{"compound": "CdSeTe (81.25% Te)/InSb heterostructure, coherently strained to (110)-oriented InSb", "method": "HSE06+SOC", "valence-band offset (CdSe0.1875Te0.8125 minus InSb) [eV]": -0.761, "computed band gap of CdSe0.1875Te0.8125 [eV]": 1.093, "computed band gap of InSb [eV]": 0.077}
{"compound": "Sr0.5Ca0.5SnO3/YScO3 on SrTiO3(001)", "method": "a dielectric-dependent hybrid+SOC", "valence-band offset (Sr0.5Ca0.5SnO3 minus YScO3) [eV]": -0.902, "computed band gap of Sr0.5Ca0.5SnO3 [eV]": 4.999, "computed band gap of YScO3 [eV]": 6.835}
{"compound": "InGaAs (68.75% In)/CdMgSe (6.25% Cd) heterostructure, coherently strained to (110)-oriented Cd0.0625Mg0.9375Se", "method": "HSE06+SOC", "valence-band offset (In0.6875Ga0.3125As minus Cd0.0625Mg0.9375Se) [eV]": 1.79, "computed band gap of In0.6875Ga0.3125As [eV]": 0.463, "computed band gap of Cd0.0625Mg0.9375Se [eV]": 3.33}
{"compound": "AlGaN (18.75% Al)/AlGaN (68.75% Al) heterostructure, coherently strained to (0001)-oriented Al0.1875Ga0.8125N", "method": "HSE06+SOC", "remark": "this method failed a lab check: barrier for holes", "valence-band offset (Al0.1875Ga0.8125N minus Al0.6875Ga0.3125N) [eV]": 0.321}
{"compound": "Ge/MgS0.9375Se0.0625 on GaAs(110)", "method": "HSE06+SOC", "valence-band offset (Ge minus MgS0.9375Se0.0625) [eV]": 3.14, "computed band gap of Ge [eV]": 0.711, "computed band gap of MgS0.9375Se0.0625 [eV]": 4.33}
{"compound": "GaAs/AlAs0.0625P0.75Sb0.1875 on GaAs(001)", "method": "HSE06+SOC", "valence-band offset (GaAs minus AlAs0.0625P0.75Sb0.1875) [eV]": 0.425, "computed band gap of GaAs [eV]": 1.304, "computed band gap of AlAs0.0625P0.75Sb0.1875 [eV]": 1.536}
{"compound": "InAs/Hg0.3125Cd0.6875S0.375Se0.625 heterostructure, coherently strained to (110)-oriented InAs", "method": "HSE06+SOC", "valence-band offset (InAs minus Hg0.3125Cd0.6875S0.375Se0.625) [eV]": 0.722, "computed band gap of InAs [eV]": 0.300, "computed band gap of Hg0.3125Cd0.6875S0.375Se0.625 [eV]": 0.973}
{"compound": "LaInO3/BiGa0.25In0.75O3 on BiGa0.25In0.75O3(001)", "method": "a dielectric-dependent hybrid+SOC", "valence-band offset (LaInO3 minus BiGa0.25In0.75O3) [eV]": -0.580, "computed band gap of LaInO3 [eV]": 4.895, "computed band gap of BiGa0.25In0.75O3 [eV]": 3.538}
{"compound": "La0.5Bi0.5ScO3/AgNbO3 on GdScO3(001)", "method": "a dielectric-dependent hybrid+SOC", "valence-band offset (La0.5Bi0.5ScO3 minus AgNbO3) [eV]": 0.065, "computed band gap of La0.5Bi0.5ScO3 [eV]": 3.787, "computed band gap of AgNbO3 [eV]": 2.268}
{"compound": "β-(In0.125Ga0.875)2O3/β-Al0.25In0.5Ga1.25O3 heterostructure, coherently strained to (001)-oriented β-(In0.125Ga0.875)2O3", "method": "a dielectric-dependent hybrid+SOC", "remark": "this method failed a lab check: barrier for holes", "valence-band offset (β-(In0.125Ga0.875)2O3 minus β-Al0.25In0.5Ga1.25O3) [eV]": -0.137}
{"compound": "La0.5Y0.5Al0.5Sc0.5O3/Ba0.5Ca0.5Sn0.25Ge0.75O3 heterostructure, coherently strained to (001)-oriented La0.5Y0.5Al0.5Sc0.5O3", "method": "a dielectric-dependent hybrid+SOC", "valence-band offset (La0.5Y0.5Al0.5Sc0.5O3 minus Ba0.5Ca0.5Sn0.25Ge0.75O3) [eV]": 0.372, "computed band gap of La0.5Y0.5Al0.5Sc0.5O3 [eV]": 6.740, "computed band gap of Ba0.5Ca0.5Sn0.25Ge0.75O3 [eV]": 3.089}
{"compound": "KNbO3/BiGa0.75In0.25O3 heterostructure, coherently strained to (001)-oriented BiGa0.75In0.25O3", "method": "a dielectric-dependent hybrid+SOC", "valence-band offset (KNbO3 minus BiGa0.75In0.25O3) [eV]": -0.832, "computed band gap of KNbO3 [eV]": 2.959, "computed band gap of BiGa0.75In0.25O3 [eV]": 3.402}
{"compound": "KTa0.25Sb0.75O3/NaTaO3 heterostructure, coherently strained to (001)-oriented SrTiO3", "method": "a dielectric-dependent hybrid+SOC", "valence-band offset (KTa0.25Sb0.75O3 minus NaTaO3) [eV]": -0.288, "computed band gap of KTa0.25Sb0.75O3 [eV]": 3.58, "computed band gap of NaTaO3 [eV]": 4.45}
{"compound": "AlP0.75Sb0.25/Al0.75Ga0.25As on GaAs(001)", "method": "HSE06+SOC", "valence-band offset (AlP0.75Sb0.25 minus Al0.75Ga0.25As) [eV]": 0.067, "computed band gap of AlP0.75Sb0.25 [eV]": 1.504, "computed band gap of Al0.75Ga0.25As [eV]": 1.961}
{"compound": "Hg0.5Mg0.5Se0.125Te0.875/In0.75Al0.25As0.125Sb0.875 heterostructure, coherently strained to (110)-oriented InSb", "method": "HSE06+SOC", "valence-band offset (Hg0.5Mg0.5Se0.125Te0.875 minus In0.75Al0.25As0.125Sb0.875) [eV]": -0.629, "computed band gap of Hg0.5Mg0.5Se0.125Te0.875 [eV]": 1.072, "computed band gap of In0.75Al0.25As0.125Sb0.875 [eV]": 0.105}
{"compound": "LaScO3/Ba0.5Sr0.5TiO3 heterostructure, coherently strained to (001)-oriented LaScO3", "method": "a dielectric-dependent hybrid+SOC", "valence-band offset (LaScO3 minus Ba0.5Sr0.5TiO3) [eV]": -0.449, "computed band gap of LaScO3 [eV]": 6.168, "computed band gap of Ba0.5Sr0.5TiO3 [eV]": 3.129}
{"compound": "β-(In0.125Ga0.875)2O3/β-AlGaO3 heterostructure, coherently strained to (001)-oriented β-Ga2O3", "method": "a dielectric-dependent hybrid+SOC", "remark": "this method failed a lab check: barrier for holes", "valence-band offset (β-(In0.125Ga0.875)2O3 minus β-AlGaO3) [eV]": 0.116}
{"compound": "β-Al0.25In0.25Ga1.5O3/β-(Al0.25Ga0.75)2O3 heterostructure, coherently strained to (001)-oriented β-(Al0.25Ga0.75)2O3", "method": "a dielectric-dependent hybrid+SOC", "remark": "this method failed a lab check: barrier for holes", "valence-band offset (β-Al0.25In0.25Ga1.5O3 minus β-(Al0.25Ga0.75)2O3) [eV]": 0.039}
{"compound": "Ba0.5Sr0.5Zr0.25Sn0.75O3/SrSnO3 heterostructure, coherently strained to (001)-oriented KNbO3", "method": "a dielectric-dependent hybrid+SOC", "valence-band offset (Ba0.5Sr0.5Zr0.25Sn0.75O3 minus SrSnO3) [eV]": 0.102, "computed band gap of Ba0.5Sr0.5Zr0.25Sn0.75O3 [eV]": 5.29, "computed band gap of SrSnO3 [eV]": 4.49}
{"compound": "SrHf0.5Ti0.5O3/KSbO3 heterostructure, coherently strained to (001)-oriented SrTiO3", "method": "a dielectric-dependent hybrid+SOC", "valence-band offset (SrHf0.5Ti0.5O3 minus KSbO3) [eV]": 0.308, "computed band gap of SrHf0.5Ti0.5O3 [eV]": 4.808, "computed band gap of KSbO3 [eV]": 1.436}
{"compound": "β-Al0.75In0.5Ga0.75O3/β-AlGaO3 heterostructure, coherently strained to (001)-oriented β-Ga2O3", "method": "a dielectric-dependent hybrid+SOC", "remark": "this method failed a lab check: barrier for holes", "valence-band offset (β-Al0.75In0.5Ga0.75O3 minus β-AlGaO3) [eV]": 0.241}
{"compound": "Ge/AlGaAs (12.5% Al) heterostructure, coherently strained to (110)-oriented GaAs", "method": "HSE06+SOC", "valence-band offset (Ge minus Al0.125Ga0.875As) [eV]": 0.674, "computed band gap of Ge [eV]": 0.711, "computed band gap of Al0.125Ga0.875As [eV]": 1.44}
{"compound": "Cd0.0625Mg0.9375Se0.9375Te0.0625/InP heterostructure, coherently strained to (110)-oriented InP", "method": "HSE06+SOC", "valence-band offset (Cd0.0625Mg0.9375Se0.9375Te0.0625 minus InP) [eV]": -1.045, "computed band gap of Cd0.0625Mg0.9375Se0.9375Te0.0625 [eV]": 3.075, "computed band gap of InP [eV]": 1.384}
{"compound": "Al0.375Ga0.625As0.25Sb0.75/In0.25Al0.75As0.25Sb0.75 on InAs(001)", "method": "HSE06+SOC", "valence-band offset (Al0.375Ga0.625As0.25Sb0.75 minus In0.25Al0.75As0.25Sb0.75) [eV]": 0.163, "computed band gap of In0.25Al0.75As0.25Sb0.75 [eV]": 1.460}